Calculated properties

Q: What does r²SCAN give for LiV3O6 (R3)?
A: The volume is 10 Å³ per atom.

Task: estimate the HSEsol result for ordered Sr₀.₅Ca₀.₅RuGe (P4mm, tetragonal).
Answer: volume 21 Å³ per atom

Q: What does GGA-PBEsol give for TaRuCo₂ (I4/mmm, tetragonal)?
A: The volume is 13 Å³ per atom.

Task: estimate the r²SCAN result for Hf₆RhAs₂ (P6̄2m, hexagonal).
Answer: volume 19 Å³ per atom

Task: estimate the HSE06+D3(BJ) result for PtSeTe (P3̄m1, trigonal) (-0.75% [11̄00] uniaxial strain).
Answer: volume 21 Å³ per atom

Task: estimate the r2SCAN+rVV10 result for Y₃GaS (Cmcm, orthorhombic).
Answer: volume 25 Å³ per atom

Task: estimate the MS1 result for ScPtAuCu (Pmmm) (+0.75% biaxial strain in the (001) plane).
Answer: volume 16 Å³ per atom

Q: What does EAM (force field) give for TiPd₂Ag₄ (C2/m, monoclinic) (pressure: 5 GPa) (remark: doubtful: it relaxed to a cell whose proportions differ from the given one's by over 8%)?
A: The volume is 16 Å³ per atom.